According to r2SCAN with HSE06 band edges, a MnSi contact on Si(111), with Se segregation (remark: this method failed its lab check) has an n-SBH of 0.41 eV and a p-SBH of 0.70 eV.
At the HSE06 level, Li$_{2}$CaMgCl$_{6}$ (lithium calcium magnesium chloride) (R3, No. 146) shows a computed bandgap of 7.08 eV.
At the r2SCAN+rVV10 level, Tl$_{3}$Mn$_{2}$VTe$_{6}$ (thallium manganese vanadium telluride) (C2/m, No. 12) shows a mean Bader effective charge Q$_{B}$ of Tl of 0.44 e, a mean Bader effective charge Q$_{B}$ of Mn of 0.95 e, a mean Bader effective charge Q$_{B}$ of V of 1.14 e and a mean Bader effective charge Q$_{B}$ of Te of -0.73 e.
At the r2SCAN shifted to the HSE06 gap + spin-orbit coupling level, matlockite-type lead bromofluoride shows an ordinary refractive index at 589 nm of 2.43 and a n$_{c}$(589 nm) of 2.18.